First-principles data

Compound & Symmetry & Theory & IP of the freestanding monolayer [eV] & Isolated-layer net areal moment density m/A [μB per nm²] & Theoretical offset of the lowest direct gap above the band gap E_g in a free-standing single layer [eV] & Theoretical band gap increase from bulk to freestanding monolayer [eV] \\
\hline
SbAsTe3 & R3m & rev-vdW-DF2 & 5.04 & 0 & 0.06 & 0.52 \\